Simulation summary

Within r²SCAN+rVV10, Rb2Ra5Pd2Te2 (P-3m1) is found to have a volume of the conventional unit cell of 585.4 Å³, a number of atoms in the cell of 11 and a volume per atom of 53.22 Å³.
Within r²SCAN+rVV10, C7H7BrO2 (P21) is found to have a volume of the conventional unit cell of 346.5 Å³ and a number of formula units Z of 2.
Sr2MgGe2O7 (P-421m) was studied in SevenNet-0 (machine-learned potential), where its volume of the conventional unit cell equals 368.0 Å³ and its number of formula units Z equals 2.
Within PBEsol, NaNbO3 (R3c) is found to have a volume of the conventional unit cell (hexagonal axes) of 358.5 Å³, a number of atoms in the cell of 30 and a volume per atom of 11.95 Å³.
Mg2SbPO6 (Cmcm) was studied in SOGGA11, where its volume of the conventional unit cell equals 542.5 Å³ and its number of formula units Z equals 4.
Within r²SCAN+rVV10, GdHg8Zn7PSe8S7 (R3m) is found to have a volume of the conventional unit cell (hexagonal axes, 96 atoms) of 2343 Å³.
Within SCAN+rVV10, PbCdSn2Sb4 (I-4) is found to have a volume of the conventional unit cell (16 atoms) of 590.6 Å³.
Mn2Pd (Pnma) was studied in r²SCAN, where its volume of the conventional unit cell (Z = 4) equals 177.0 Å³.
Within r²SCAN, La2Ag3Au (Pmm2) is found to have a volume of the conventional unit cell of 147.4 Å³ and a number of formula units Z of 1.
Hf2Co3Si (P63/mmc) was studied in r²SCAN, where its volume of the conventional unit cell equals 160.2 Å³, its number of formula units Z equals 2 and its volume per atom equals 13.35 Å³.
OsSe2 (Pa-3) was studied in PBEsol, where its volume of the conventional unit cell equals 209.4 Å³ and its number of atoms in the cell equals 12.
Within HSE06, Hf6ZnAg5 (Cmm2) is found to have a volume of the conventional unit cell of 466.8 Å³, a number of atoms in the cell of 24 and a volume per atom of 19.45 Å³.
Within SevenNet-l3i5 (machine-learned potential), YScIn2N4 (P21/m) is found to have a volume of the conventional unit cell of 210.1 Å³ and a number of atoms in the cell of 16.
TlMgAlCl6 (P312) was studied in vdW-DF2, where its volume of the conventional unit cell equals 255.2 Å³ and its number of formula units Z equals 1.
LuYO3 (P3m1) was studied in PBE, where its volume of the conventional unit cell (5 atoms) equals 66.94 Å³.
Within SevenNet-l3i5+D3(BJ) (machine-learned potential), C2H3AgClN (P21/m) is found to have a volume of the conventional unit cell of 211.6 Å³, a number of formula units Z of 2 and a volume per atom of 13.22 Å³.
ordered PtGe0.5Si0.5 (P21/m) was studied in PBE, where its volume of the conventional unit cell equals 129.3 Å³ and its number of atoms in the cell equals 8.
Within HSEsol, ZrPtGe (Pnma) is found to have a volume of the conventional unit cell of 199.4 Å³ and a number of atoms in the cell of 12.
Within PBE, SrTiO3 (P4mm) is found to have a volume of the conventional unit cell of 61.61 Å³, a number of formula units Z of 1 and a volume per atom of 12.32 Å³.
Li5TaO5 (C2/m) was studied in rVV10, where its volume of the conventional unit cell (22 atoms) equals 219.7 Å³.
Within r²SCAN+rVV10, Sb5S8 (F-43m) is found to have a volume of the conventional unit cell (Z = 4) of 1444 Å³.
Within revTPSS, HoB2 (P6/mmm) is found to have a volume of the conventional unit cell (3 atoms) of 35.04 Å³ and a volume per atom of 11.68 Å³.
Within r²SCAN, Hf4FeAl (P4/mcc) is found to have a volume of the conventional unit cell (Z = 2) of 233.3 Å³.
LiCrGeO4 (Imma) was studied in r²SCAN+U, where its volume of the conventional unit cell (Z = 4) equals 277.5 Å³ and its volume per atom equals 9.910 Å³.
PtGeSi (F-43m) was studied in PBEsol, where its volume of the conventional unit cell equals 201.2 Å³, its number of atoms in the cell equals 12 and its volume per atom equals 16.77 Å³.
Within PBEsol, Rh3TlAl2 (P4/mmm) is found to have a volume of the conventional unit cell of 87.42 Å³, a number of formula units Z of 1 and a volume per atom of 14.57 Å³.
ordered NaBr0.5I0.5 (Imma) was studied in MACE-MPA-0 (machine-learned potential), where its volume of the conventional unit cell (32 atoms) equals 1002 Å³.
BaSrZr2O6 (P4/mmm) was studied in rigid-ion Morse (force field), where its volume of the conventional unit cell equals 145.8 Å³ and its number of formula units Z equals 1.
MgAl2O4 (P213) was studied in r²SCAN, where its volume of the conventional unit cell (56 atoms) equals 524.7 Å³.
ZrMoSi6 (P4/mmm) was studied in MACE-MPA-0 (machine-learned potential), where its volume of the conventional unit cell equals 117.0 Å³ and its number of atoms in the cell equals 8.
Within rVV10, Ti2Mo3S10 (Cm) is found to have a volume of the conventional unit cell (30 atoms) of 561.0 Å³.
Ca2Ag2Sn (C2/c) was studied in r²SCAN, where its volume of the conventional unit cell (Z = 4) equals 494.6 Å³ and its volume per atom equals 24.73 Å³.